Simulation summary

- NbMo<sub>4</sub> in No. 166: r2SCAN net transport spin polarization along the majority-spin direction 0.00 %, smallest principal value of the plasma frequency tensor 7.25 eV, largest principal plasma frequency 7.47 eV, ρλ product 8.1 10⁻¹⁶ Ω m², resistivity–mean free path product along the most favorable axis 7.6 10⁻¹⁶ Ω m², ρλ figure of merit along the least favorable axis 8.3 10⁻¹⁶ Ω m²
- HfZrN<sub>2</sub> in No. 166: r2SCAN net transport spin polarization along the majority-spin direction 0.00 %, smallest principal value of the plasma frequency tensor 7.16 eV, largest principal plasma frequency 8.18 eV, ρλ product 7.9 10⁻¹⁶ Ω m², resistivity–mean free path product along the most favorable axis 7.4 10⁻¹⁶ Ω m², ρλ figure of merit along the least favorable axis 9.0 10⁻¹⁶ Ω m²
- Fe<sub>3</sub>Ir<sub>13</sub> in No. 229: r2SCAN net transport spin polarization along the majority-spin direction 3 %, smallest principal value of the plasma frequency tensor 4.54 eV, largest principal plasma frequency 4.54 eV, ρλ product 10.2 10⁻¹⁶ Ω m², resistivity–mean free path product along the most favorable axis 10.2 10⁻¹⁶ Ω m², ρλ figure of merit along the least favorable axis 10.2 10⁻¹⁶ Ω m²